DFT results

tetragonal Ti<sub>4</sub>CoGa<sub>3</sub> in P4/mmm, no. 123 by DFT (r2SCAN) => Ti 3d contribution to N(E<sub>F</sub>) in states per eV per Ti atom 0.99, Co 3d contribution to N(E<sub>F</sub>) in states per eV per Co atom 0.35, Ga 4s contribution to N(E<sub>F</sub>) in states per eV per Ga atom 0.009, Ga 4p contribution to N(E<sub>F</sub>) in states per eV per Ga atom 0.13